Computed values

formula, space group, functional, remark, result
tetragonal ZnSiSb2, "I-42d, no. 122", PET-OMAD-S (machine-learned potential), -, volume of the unit cell (16 atoms) 433.1 Å³; volume per atom 27.07 Å³
RbAu5, P6/mmm, r²SCAN, -, volume of the unit cell (6 atoms) 131.8 Å³
orthorhombic YTe2S, "Cmcm, no. 63", r²SCAN+D4, -, volume of the unit cell 430.6 Å³; number of atoms in the cell 16; volume per atom 26.91 Å³
tetragonal TaNi8, "I4/mmm, no. 139", r²SCAN, -, volume of the unit cell (18 atoms) 200.9 Å³
Pd3Al, I4/mcm, r²SCAN, -, volume of the unit cell 232.9 Å³; number of atoms in the cell 16
monoclinic TiGe3O8, "C2/m, no. 12", MACE-MPA-0 (machine-learned potential), -, volume of the unit cell (Z = 2) 238.7 Å³
HfTi2V2N5, R-3m, r²SCAN, -, "volume of the unit cell (hexagonal axes, Z = 3) 288.4 Å³"
Pd2GeSi, P21, PET-OMAD-S (machine-learned potential), doubtful: it relaxed to a cell whose proportions differ from the given one's by over 8%, volume of the unit cell 118.0 Å³; number of atoms in the cell 8
trigonal AgHf2N3, "P-3m1, no. 164", BEEF-vdW, -, volume of the unit cell (Z = 1) 78.93 Å³
M'-type lutetium orthotantalate, -, PET-OMat-S (machine-learned potential), -, volume of the unit cell 150.8 Å³; number of atoms in the cell 12; volume per atom 12.56 Å³
monoclinic CoNi2Al4, "C2/m, no. 12", GGA-PBEsol, -, volume of the unit cell (Z = 2) 170.7 Å³
rhombohedral GaAlN2, "R3m, no. 160", r²SCAN, -, volume of the unit cell (hexagonal axes) 131.1 Å³; number of formula units Z 3